| crystal | space group | theory | hull distance [meV atom⁻¹] | cohesive energy (E$_{coh}$) [eV/atom] | mass per unit volume [g/cm3] |
|---|---|---|---|---|---|
| TiP2S6 | Fdd2 | r2SCAN | 0.0 | 3.94 | 2.12 |